Zr2GaBi3 (P-4m2, tetragonal) | r2SCAN+rVV10 | conventional cell volume 145.0 Å³ | number of atoms in the cell 6 | volume per atom 24.16 Å³
In3Al3AsN4Sb (Cm) | PBEsol | conventional cell volume 395.2 Å³ | number of formula units Z 2 | volume per atom 16.46 Å³
ramsdellite titanium dioxide (Pnma, orthorhombic) | PBE | conventional cell volume (Z = 4) 140.9 Å³ | volume per atom 11.74 Å³
BaMgFeH6 (F-43m) | LDA | conventional cell volume 366.9 Å³ | number of formula units Z 4
β-chromium(II) diphosphate | r2SCAN+U+rVV10 | conventional cell volume 254.1 Å³ | number of formula units Z 2 | volume per atom 11.55 Å³
Heusler LiAg2Sn | PBEsol | conventional cell volume (Z = 4) 281.2 Å³
europium(III) fluoride (EuF3) (P63/m, hexagonal) | r2SCAN | conventional cell volume 114.9 Å³ | number of formula units Z 2
TaWSi2C4 (P3m1, trigonal) | BLYP | conventional cell volume (Z = 1) 100.2 Å³ | volume per atom 12.52 Å³
ferroelectric orthorhombic zirconia | r2SCAN+rVV10 | conventional cell volume 135.6 Å³ | number of formula units Z 4
copper diphosphide (CuP2) (C2/c, monoclinic) | r2SCAN | conventional cell volume 191.0 Å³ | number of formula units Z 4 | volume per atom 15.92 Å³
Hf4AlSi4 (C2/m, monoclinic) | r2SCAN | conventional cell volume 301.3 Å³ | number of atoms in the cell 18
ThIrB (P212121, orthorhombic) | r2SCAN | conventional cell volume (Z = 4) 209.3 Å³